We ran r2SCANh on InAl4P5 in Imm2 and found that its calculated E_g^dir is 2.220 eV.